Computed values

| Compound | Symmetry | Case | Method | Remark | Result |
|---|---|---|---|---|---|
| AlSiP3 | Pnma | holes | HSE06 + SOC | - | Seebeck coefficient at 300 K (doping 1e+18 per cm³) 501 μV/K; Seebeck coefficient at 300 K (doping 1e+19 per cm³) 306 μV/K; Seebeck coefficient at 300 K (doping 1e+20 per cm³) 132 μV/K; Seebeck coefficient at 300 K (doping 1e+21 per cm³) 17 μV/K |
| V2O11Se2 | C2/c | holes | r²SCAN + SOC | - | Seebeck coefficient at 300 K (doping 1e+18 per cm³) 722 μV/K; Seebeck coefficient at 300 K (doping 1e+19 per cm³) 524 μV/K; Seebeck coefficient at 300 K (doping 1e+20 per cm³) 326 μV/K; Seebeck coefficient at 300 K (doping 1e+21 per cm³) 130 μV/K |
| AgCN4H4 | P-1 | holes | r²SCAN + SOC | - | Seebeck coefficient at 300 K (doping 1e+18 per cm³) 602 μV/K; Seebeck coefficient at 300 K (doping 1e+19 per cm³) 404 μV/K; Seebeck coefficient at 300 K (doping 1e+20 per cm³) 211 μV/K; Seebeck coefficient at 300 K (doping 1e+21 per cm³) 58 μV/K |
| PNF2 | Cmc2_1 | holes | r²SCAN + SOC | - | Seebeck coefficient at 300 K (doping 1e+18 per cm³) 789 μV/K; Seebeck coefficient at 300 K (doping 1e+19 per cm³) 590 μV/K; Seebeck coefficient at 300 K (doping 1e+20 per cm³) 393 μV/K; Seebeck coefficient at 300 K (doping 1e+21 per cm³) 200 μV/K |
| Na3BeAlSi2O8 | P21212 | holes | HSE06 + SOC | - | Seebeck coefficient at 300 K (doping 1e+18 per cm³) 803 μV/K; Seebeck coefficient at 300 K (doping 1e+19 per cm³) 605 μV/K; Seebeck coefficient at 300 K (doping 1e+20 per cm³) 406 μV/K; Seebeck coefficient at 300 K (doping 1e+21 per cm³) 203 μV/K |
| CuMgYP2 | P3m1 | electrons as charge carriers | HSE06 + SOC | - | Seebeck coefficient at 300 K (doping 1e+18 per cm³) -519 μV/K; Seebeck coefficient at 300 K (doping 1e+19 per cm³) -322 μV/K; Seebeck coefficient at 300 K (doping 1e+20 per cm³) -143 μV/K; Seebeck coefficient at 300 K (doping 1e+21 per cm³) -50 μV/K |
| Ga2InN3 | Cc | holes | HSE06 + SOC | - | Seebeck coefficient at 300 K (doping 1e+18 per cm³) 607 μV/K; Seebeck coefficient at 300 K (doping 1e+19 per cm³) 411 μV/K; Seebeck coefficient at 300 K (doping 1e+20 per cm³) 226 μV/K; Seebeck coefficient at 300 K (doping 1e+21 per cm³) 83 μV/K |
| alpha-BaTiP2O8 | - | holes | HSE06 + SOC | - | Seebeck coefficient at 300 K (doping 1e+18 per cm³) 689 μV/K; Seebeck coefficient at 300 K (doping 1e+19 per cm³) 491 μV/K; Seebeck coefficient at 300 K (doping 1e+20 per cm³) 295 μV/K; Seebeck coefficient at 300 K (doping 1e+21 per cm³) 114 μV/K |
| In4ZnP4S | R3m | holes | r²SCAN + SOC | The undoped crystal's own electrons and holes change the coefficient by 10 μV/K or more up to 10¹⁸ per cm³ at 900 K, and the second set's often at heavier doping and lower temperature too. Those values hang on the gap, and on giving electrons and holes the same relaxation time. r2SCAN usually makes a gap too narrow. HSE06 gives these bands a gap of 1.36 eV | Seebeck coefficient at 300 K (doping 1e+18 per cm³) 470 μV/K; Seebeck coefficient at 300 K (doping 1e+19 per cm³) 280 μV/K; Seebeck coefficient at 300 K (doping 1e+20 per cm³) 131 μV/K |
| SnTi9O20 | C2/m | holes | HSE06 + SOC | - | Seebeck coefficient at 300 K (doping 1e+18 per cm³) 576 μV/K; Seebeck coefficient at 300 K (doping 1e+19 per cm³) 378 μV/K; Seebeck coefficient at 300 K (doping 1e+20 per cm³) 188 μV/K; Seebeck coefficient at 300 K (doping 1e+21 per cm³) 52 μV/K |
| TiCs3F7 | P4/mbm | holes | r²SCAN + SOC | - | Seebeck coefficient at 300 K (doping 1e+18 per cm³) 801 μV/K; Seebeck coefficient at 300 K (doping 1e+19 per cm³) 603 μV/K; Seebeck coefficient at 300 K (doping 1e+20 per cm³) 404 μV/K; Seebeck coefficient at 300 K (doping 1e+21 per cm³) 202 μV/K |
| V2Mg3O8 | R-3m | electrons as charge carriers | HSE06 + SOC | The electrons are so heavy that they may hop rather than move in bands, which the calculation assumes | Seebeck coefficient at 300 K (doping 1e+18 per cm³) -822 μV/K; Seebeck coefficient at 300 K (doping 1e+19 per cm³) -624 μV/K; Seebeck coefficient at 300 K (doping 1e+20 per cm³) -426 μV/K; Seebeck coefficient at 300 K (doping 1e+21 per cm³) -228 μV/K |
| Ag2SO3 | P2_1/c | holes | r²SCAN + SOC | - | Seebeck coefficient at 300 K (doping 1e+18 per cm³) 632 μV/K; Seebeck coefficient at 300 K (doping 1e+19 per cm³) 434 μV/K; Seebeck coefficient at 300 K (doping 1e+20 per cm³) 240 μV/K; Seebeck coefficient at 300 K (doping 1e+21 per cm³) 77 μV/K |
| BiGaO2S | P4mm | electrons | r²SCAN + SOC | - | Seebeck coefficient at 300 K (doping 1e+18 per cm³) -355 μV/K; Seebeck coefficient at 300 K (doping 1e+19 per cm³) -169 μV/K; Seebeck coefficient at 300 K (doping 1e+20 per cm³) -48 μV/K |
| YIn(PO4)2 | I-4m2 | electrons | r²SCAN + SOC | - | Seebeck coefficient at 300 K (doping 1e+18 per cm³) -414 μV/K; Seebeck coefficient at 300 K (doping 1e+19 per cm³) -222 μV/K; Seebeck coefficient at 300 K (doping 1e+20 per cm³) -75 μV/K |
| Mg2Sr2P3 | C2/m | electrons as charge carriers | HSE06 + SOC | - | Seebeck coefficient at 300 K (doping 1e+18 per cm³) -494 μV/K; Seebeck coefficient at 300 K (doping 1e+19 per cm³) -299 μV/K; Seebeck coefficient at 300 K (doping 1e+20 per cm³) -129 μV/K |